First-principles data

compound; space group; system; observed; functional; remark; net magnetic moment [μB/atom]
MgMn2Sb4O12; P1; -; -; r²SCAN+U; -; 0.00
C4H14Cl2N2OV; C2/c; -; -; r²SCAN+rVV10; -; 0.04
ZnVO3; P-1; -; -; r²SCAN; -; 0.20
Mg2CoPN4; I-42m; -; -; GGA-PBEsol; -; 0.00
CaFe8In4V2O24; P-3m1; -; -; r²SCAN+U; -; 0.00
Mn3FeCo4; P4/mmm; -; -; r²SCAN; -; 2.14
RbScO2; R-3m; -; -; r²SCAN; -; 0.00
La6NiCl11; C2/m; -; -; r²SCAN+rVV10; -; 0.06
CaCN2; R-3m; -; -; r²SCANh; -; 0.00
Ta2VSe2S4; R3m; -; -; r²SCAN+rVV10; -; 0.26
NaPb2MnCl8; P2/m; -; -; r²SCAN+U+rVV10; -; 0.33
C4H16Mn2N2O14P2; P21/c; -; -; r²SCAN+U+rVV10; -; 0.00
SrLaGaTcO6; P-43m; -; -; HSE; -; 0.15
CuCd2As2O8; P-1; -; -; PBEsol+U; -; 0.08
Sc4Hf; Cmmm; -; -; r²SCAN; -; 0.06
LaPuZn2Sb2O2; P4mm; -; -; r²SCAN; -; 0.00
La2FeCoO6; R-3; -; -; GGA-PBEsol; -; 0.50
Sr2GaCrPO3; P4/nmm; -; -; r²SCAN; -; 0.00
CoNi3Pt2; P4/mmm; -; -; r²SCAN; -; 0.85
Mn3N2; I4/mmm; -; -; r²SCAN; not the ground state; 1.77
BaMnCl6; C2/c; -; -; r²SCAN+U+rVV10; -; 0.38
Fe12O13; P1; -; -; r²SCAN+U; -; 0.00
(CH3NH3)2NaRuCl6; C2/m; -; -; r²SCAN+rVV10; -; 0.04
Cu7GaAl6O14; P63/m; -; -; r²SCAN; -; 0.00
B20 FeSi; -; -; FeSi (phase not stated): saturation moment per atom = 0.1 μB (5 K, disordered alloy, per Fe atom, magnetisation measurements); GGA-PBE; -; 0.00
CuNiO2; C2/m; spins parallel; -; LDA+U; -; 0.25
α-MnSO4; -; -2.4% biaxial strain in the (001) plane; -; GGA-PBEsol; -; 0.83
BiPtRh2O6; Cmmm; -; -; r²SCAN; -; 0.00
PuSnOSe2; P4/nmm; -; -; r²SCAN+rVV10; -; 0.90
Ni4Pt5; P1; -; -; r²SCAN; -; 0.59
MnPb2; I4/mcm; -; -; N12; not the ground state; 0.92
NbRhPt4; Cmmm; -; -; r²SCAN; -; 0.07